DFT results

According to r2SCAN+U, LiAgUCl6 (P-31c) has a site-projected magnetic moment of U of 1.89 μB.
According to r2SCAN+rVV10, C₂₆H₁₆CuN₄O₄ (P1̄, #2) has a site-projected magnetic moment of Cu of 0.64 μB.
At the r2SCAN+rVV10 level, ordered Cs₀.₅K₀.₅EuI₃ (Amm2, #38) shows a site-projected magnetic moment of Eu of 6.92 μB.
At the r2SCAN meta-GGA level, PtAlRhO₆ (P3̄1c, #163) shows a site-projected magnetic moment of Pt of 0.16 μB, a site-projected magnetic moment of Rh of 0.53 μB and a site-projected magnetic moment of O of 0.18 μB.
According to r2SCAN meta-GGA, Sc₂Fe₃Ru (P6₃/mmc, #194) has a site-projected magnetic moment of Sc of -0.56 μB, a site-projected magnetic moment of Fe of 2.65 μB and a site-projected magnetic moment of Ru of 0.60 μB.
At the r2SCAN meta-GGA level, VNi₁₅In₄ (P4/mmm, #123) shows a site-projected magnetic moment of V of -0.10 μB.
At the r2SCAN+rVV10 level, Cs₅Ti₂S₆ (C2/c, #15) shows a site-projected magnetic moment of Ti of 0.36 μB.
At the r2SCAN+U+rVV10 level, RbSrTiBr₆ (Cc, #9) shows a site-projected magnetic moment of Ti of 0.88 μB.